Computed values

Calculations on cubic RbNa₃Br₄ [Pm3̄m, No. 221] with GGA-PBEsol yield a crystallographic density Dx of 3.208 g/cc, a nearest-neighbor distance averaged over all atoms of 3.130 Å, a unit-cell parameter a of 6.260 Å, a mean Na–neighbor distance (6 nearest neighbors) of 3.130 Å and a mean Rb–neighbor distance (6 nearest neighbors) of 3.130 Å.
Calculations on orthorhombic LuAuGe [Pnma, No. 62] with r²SCAN yield a crystallographic density Dx of 12.66 g/cc, an energy relative to competing phases of 33 meV per atom, a cohesive energy of 4.67 eV per atom and a Fermi-level density of states of 0.12 per eV per atom.
With r²SCAN+rVV10, we obtain for monoclinic Cs₂SnGeBr₆ [Cm, No. 8] a crystallographic density Dx of 4.22 g/cc, an energy relative to competing phases of 21 meV per atom and a cohesive energy of 3.09 eV per atom.
With GGA-PBEsol, we obtain for tetragonal CaNiSn [P4/nmm, No. 129] a crystallographic density Dx of 5.51 g/cc and a Fermi-level density of states of 0.73 per eV per atom.
Calculations on tetragonal Ta₂RePd [P4/mmm, No. 123] with GGA-PBE yield a crystallographic density Dx of 16.31 g/cc, a cohesive energy of 7.18 eV per atom and a Fermi-level density of states of 0.82 per eV per atom.
Calculations on tetragonal K₂RuCl₆ [I4/mmm, No. 139] with r²SCAN+rVV10 yield a crystallographic density Dx of 2.91 g/cc, an energy relative to competing phases of -73 meV per atom and a cohesive energy of 3.37 eV per atom. In experiments on K2RuCl6 (Fm-3m), the density is 2.782 g/cm³.
Calculations on YMn2ReO6 [P21] with r²SCAN yield a crystallographic density Dx of 7.01 g/cc and a cohesive energy of 5.85 eV per atom.
Calculations on monoclinic Fe(SO₄)F [C2/c, No. 15] with r²SCAN yield a crystallographic density Dx of 3.43 g/cc and a cohesive energy of 4.56 eV per atom.
With r²SCAN, we obtain for rhombohedral Ti₃Pt₃Al₂ [R3̄m, No. 166] a crystallographic density Dx of 10.41 g/cc, an energy relative to competing phases of 102 meV per atom, a cohesive energy of 5.68 eV per atom and a Fermi-level density of states of 0.59 per eV per atom.
Calculations on orthorhombic TbRe₄Si₂ [Cmmm, No. 65] with r²SCAN yield a crystallographic density Dx of 13.77 g/cc, an energy relative to competing phases of 33 meV per atom and a Fermi-level density of states of 0.64 per eV per atom.
Calculations on rhombohedral Bi₂GeSe₄ [R3m, No. 160] with r²SCAN+rVV10 yield a crystallographic density Dx of 7.01 g/cc, an energy relative to competing phases of 47 meV per atom and a cohesive energy of 3.19 eV per atom.
With GGA-PBE, we obtain for orthorhombic WMnB [Pnma, No. 62] a crystallographic density Dx of 12.93 g/cc, an energy relative to competing phases of -18 meV per atom, a cohesive energy of 6.57 eV per atom and a Fermi-level density of states of 0.63 per eV per atom.
Calculations on tetragonal double perovskite Sr₂CaWO₆ with r²SCAN yield a crystallographic density Dx of 5.94 g/cc, an energy relative to competing phases of 17 meV per atom and a cohesive energy of 6.11 eV per atom.
With r²SCAN+rVV10, we obtain for monoclinic SbCH₃Cl₂ [P2₁/m, No. 11] a crystallographic density Dx of 2.87 g/cc and a cohesive energy of 3.37 eV per atom.
With r²SCAN, we obtain for cubic Mg₃Ag₂ [P4₁32, No. 213] a crystallographic density Dx of 4.95 g/cc, an energy relative to competing phases of 50 meV per atom, a cohesive energy of 2.30 eV per atom and a Fermi-level density of states of 0.27 per eV per atom.
Calculations on rhombohedral LuSc₂Hf₆ [R3m, No. 160] with GGA-PBEsol yield a crystallographic density Dx of 10.95 g/cc and a Fermi-level density of states of 1.30 per eV per atom.
With r²SCAN, we obtain for trigonal Au₄AlSn₅ [P3m1, No. 156] a crystallographic density Dx of 10.05 g/cc, a cohesive energy of 3.48 eV per atom and a Fermi-level density of states of 0.309 per eV per atom.
With r²SCAN+D4, we obtain for trigonal YBiI₆ [P312, No. 149] a crystallographic density Dx of 5.01 g/cc and an energy relative to competing phases of 0 meV per atom.
Calculations on triclinic FeTeBr₇ [P1, No. 1] with r²SCAN+rVV10 yield a crystallographic density Dx of 4.19 g/cc, an energy relative to competing phases of 4 meV per atom and a cohesive energy of 2.50 eV per atom.
With r²SCAN, we obtain for hexagonal CaPdIn [P6̄2m, No. 189] a crystallographic density Dx of 6.42 g/cc, an energy relative to competing phases of 23 meV per atom, a cohesive energy of 3.61 eV per atom and a Fermi-level density of states of 0.59 per eV per atom.
With GGA-PBE, we obtain for β-Cr2N [P-31m] a crystallographic density Dx of 6.68 g/cc, an energy relative to competing phases of -49 meV per atom, a cohesive energy of 4.90 eV per atom and a Fermi-level density of states of 0.91 per eV per atom. In the lab, it shows a density of 6.51 g/cm³ (hexagonal, theoretical) and a cohesive energy of 4.78 eV per atom (hexagonal, atomization enthalpy at 298 K, thermochemical cycle).
With GGA-PBEsol, we obtain for tetragonal HfTiGe₂ [P4/mmm, No. 123] a crystallographic density Dx of 8.464 g/cc, a nearest-neighbor distance averaged over all atoms of 2.630 Å, a unit-cell parameter a of 3.723 Å, a cell parameter along the c axis of 5.260 Å and a ⟨d⟩ from the Ge site to its 6 NNs of 2.632 Å.
With r²SCAN+rVV10, we obtain for hexagonal NbBr₃ [P6₃/mcm, No. 193] a crystallographic density Dx of 4.74 g/cc, an energy relative to competing phases of 77 meV per atom and a cohesive energy of 3.83 eV per atom.
With GGA-PBEsol, we obtain for KAcTe2 [P63/mmc] a crystallographic density Dx of 5.29 g/cc.